1. BaSnF4 (2L): r2SCAN+rVV10 work of adhesion (Wad) 0.32 J m⁻², tangential interface stiffness (Kt) 19.7 GPa/nm, vertical gap between the layers' outermost atomic centres 2.601 Å
2. tetragonal XeF2 (110)/TiO2 (100) [P42/mnm] interface: r2SCAN+rVV10 ideal work of separation (W_sep) 0.195 J m⁻², shortest nearest-neighbor distance across the interface 3.11 Å, interface dipole -0.160 eV
3. I4/mcm Co2B(101) on Pm-3m Ti3AlN(110): r2SCAN+rVV10 ideal work of separation (W_sep) 4.74 J m⁻², shortest nearest-neighbor distance across the interface 2.25 Å, work function of Co2B minus that of Ti3AlN 1.11 eV
4. P4/mmm FeNi(101) on Fm-3m Ag(111): r2SCAN+rVV10 ideal work of separation (W_sep) 2.82 J m⁻², shortest nearest-neighbor distance across the interface 2.51 Å, work function of FeNi minus that of Ag 0.50 eV
5. body-centered cubic Na (110)/cubic Ir3Ge7 (110) interface: r2SCAN+rVV10 ideal work of separation (W_sep) 1.54 J m⁻², shortest nearest-neighbor distance across the interface 2.89 Å, work function of Na minus that of Ir3Ge7 -1.99 eV
6. orthorhombic Y3Ge5 (010)/rhombohedral Bi2Te2Se (0001) interface: r2SCAN+rVV10 (remark: this method failed a lab check: work of separation) ideal work of separation (W_sep) 0.641 J m⁻²
7. orthorhombic TlF3 (101)/rhombohedral KLuS2 (0001) interface, coincidence cell 2: r2SCAN+rVV10 ideal work of separation (W_sep) 1.12 J m⁻², shortest nearest-neighbor distance across the interface 2.54 Å, interface dipole 5.04 eV
8. hexagonal close-packed Os (10-10)/zircon-type NbBO4 (100) interface, coincidence cell 2: r2SCAN+rVV10 (remark: this method failed a lab check: work of separation) ideal work of separation (W_sep) 1.69 J m⁻²